Computed values

formula  symmetry  theory  result
TiTe (titanium monotelluride)  Pnma  r2SCAN meta-GGA  cell volume (8 atoms) 172.6 Å³
Ti₈TaWCo₆  I4/mmm  GGA-PBEsol  conventional cell volume (32 atoms) 433.5 Å³
CaC2  Cmcm  SevenNet-l3i5 (machine-learned potential)  volume of the unit cell 156.9 Å³; number of formula units Z 4
Cu3GeTe4  I-42m  PET-OMat-S (machine-learned potential)  conventional cell volume (Z = 2) 429.3 Å³
ScZrZnCd  I4/mmm  GGA-PBEsol  cell volume V (Z = 4) 311.7 Å³
MgGeSb₂O₈  C2/m  r²SCAN+D3(BJ)-ATM  unit-cell volume (Z = 2) 293.9 Å³
Au3GaAlSb5  R3m  PET-OMAD-S (machine-learned potential)  cell volume (hexagonal axes) 857.4 Å³; number of formula units Z 3; volume per atom 28.58 Å³
Al₅P₂AsSb₂  R3m  GGA-PBEsol  unit-cell volume (hexagonal axes) 726.3 Å³; number of formula units Z 3
anatase (titanium dioxide)  -  DFT-LDA  cell volume V 132.3 Å³; number of formula units Z 4
cubic barium stannate  Pm3̄m  r2SCAN meta-GGA  unit cell volume 70.80 Å³; number of formula units Z 1; volume per atom 14.16 Å³
dehydroxylated pyrophyllite (Al₂Si₄O₁₁)  P1̄  r²SCAN+rVV10  cell volume V 217.1 Å³; number of formula units Z 1
InGaAl₄P₂As₄  C2/m  GGA-PBEsol  cell volume V 436.7 Å³; number of atoms in the cell 24
NaBiHfTiO₆  F4̄3m  MACE-MPA-0 (machine-learned potential)  unit cell volume 513.1 Å³; number of formula units Z 4
B₅P₂BiSb₂  R3m  r2SCAN meta-GGA  volume of the conventional unit cell (hexagonal axes, Z = 3) 479.4 Å³; volume per atom 15.98 Å³
Na₂SnCl₅F  Cm  r2SCAN meta-GGA  cell volume V 423.6 Å³; number of atoms in the cell 18
SnSe2  Fd-3m  DFT-LDA  conventional cell volume (48 atoms) 1230 Å³
Ag₂PS₃ (silver hexathiohypodiphosphate)  Imm2  SG4  unit cell volume (12 atoms) 245.1 Å³
Cs₂NpBr₆  Fm3̄m  MACE-MPA-0+D3(BJ) (machine-learned potential)  cell volume 1366 Å³; number of formula units Z 4
InSnAs  F-43m  r2SCAN meta-GGA  unit cell volume (12 atoms) 344.4 Å³
Sn₃SiGe₂N₈  Pm  GGA-PBEsol  cell volume 194.1 Å³; number of atoms in the cell 14
Mg2CuAgSb2  P-4m2  GGA-PBEsol  cell volume V (6 atoms) 126.3 Å³; volume per atom 21.05 Å³
Al₄₈SnGe₁₁O₉₆  C2/m  r2SCAN meta-GGA  unit-cell volume (312 atoms) 3101 Å³; volume per atom 9.940 Å³
Sc2ZrN3  P-3m1  GGA-PBEsol  unit cell volume (6 atoms) 68.08 Å³
Hg2ZnTe3  Cc  GGA-PBEsol  unit cell volume (24 atoms) 770.2 Å³
GaCrMoTe₄  P3  r²SCAN+rVV10  cell volume V (Z = 10) 1943 Å³; volume per atom 27.76 Å³
CeEuPt₂Ge₄  Amm2  r2SCAN meta-GGA  cell volume V (16 atoms) 332.6 Å³; volume per atom 20.79 Å³
hcp Zn  P63/mmc  GGA-PBEsol  volume of the conventional unit cell 28.24 Å³; number of atoms in the cell 2
BaAgGa  P4/nmm  WC  cell volume 165.9 Å³; number of formula units Z 2
orthorhombic tungsten diphosphide  -  DFT-LDA  unit-cell volume 172.4 Å³; number of formula units Z 4
chalcopyrite CaGeN₂  -  r²SCANh  volume of the unit cell 209.0 Å³; number of atoms in the cell 16
BaRhIrSi2  I-4m2  PET-OMat-S (machine-learned potential)  cell volume (Z = 2) 209.7 Å³
Ca8Pd3Au3Zn2  Fmm2  r2SCAN meta-GGA  unit cell volume 1587 Å³; number of atoms in the cell 64